Simulation summary

| crystal | space group | method | μ_0M_s [T] | spin polarisation P(E_F) [%] |
|---|---|---|---|---|
| SrCo₃P₂ | C2/m, monoclinic | DFT (r2SCAN) | 0.023 | -4 |